r²SCAN+D4 predicts that LiYP2Se6 in P-31c has a conventional cell volume of 510.6 Å³ and a number of formula units Z of 2.

r²SCAN gives intermetallic TiCo3Al2 in P4/mmm, no. 123 (remark: doubtful) a conventional cell volume of 71.95 Å³ and a number of formula units Z of 1.

HSE06 gives NiNb2O6 (nickel(II) niobate) in P-421m, no. 113 a conventional cell volume of 203.5 Å³, a number of formula units Z of 2 and a volume per atom of 11.31 Å³.

HSE06 gives fluorite-type nickel disilicide a conventional cell volume (Z = 4) of 156.0 Å³.

PBE+D3(BJ) predicts that InB7N8 in Imm2, no. 44 has a conventional cell volume of 329.9 Å³ and a number of atoms in the cell of 32.

PBE predicts that gold scandium oxide (AuScO2) in P63/mmc, no. 194 has a conventional cell volume of 113.0 Å³, a number of formula units Z of 2 and a volume per atom of 14.12 Å³.

SevenNet-l3i5 (machine-learned potential) gives strontium nickel oxide (Sr3Ni2O5) in Cmmm, no. 65 (remark: doubtful: it relaxed to a cell whose proportions differ from the given one's by over 8%) a conventional cell volume (20 atoms) of 289.3 Å³.

SCAN+rVV10 predicts that Be3MgTe4 in P-43m has a conventional cell volume of 200.1 Å³ and a number of atoms in the cell of 8.

PBE+U predicts that copper scandium aluminum oxide (Cu2ScAlO4) in P-3m1, no. 164 has a conventional cell volume of 94.29 Å³, a number of atoms in the cell of 8 and a volume per atom of 11.79 Å³.

MS-B86bl gives HgBe2SSe2 in P3m1 a conventional cell volume of 120.2 Å³ and a number of atoms in the cell of 6.

PBEsol predicts that lead carbide (PbC5) in P3m1, no. 156 has a conventional cell volume of 57.04 Å³ and a number of atoms in the cell of 6.

PBE gives RhO2 in P42/mnm a conventional cell volume of 63.96 Å³ and a number of atoms in the cell of 6.